First-principles data

Formula  Space group  Theory  Mean plasma frequency [eV]
orthorhombic Ga2In3Sr3  Cmcm  r2SCAN, from the Fermi surface  2.62
rhombohedral Ga4RhNi3  R3  r2SCAN, from the Fermi surface  4.05
monoclinic NiZr2Si  P21/m  r2SCAN, from the Fermi surface  3.22
tetragonal CuRh2Sb  I4/mmm  r2SCAN+rVV10, from the Fermi surface  5.99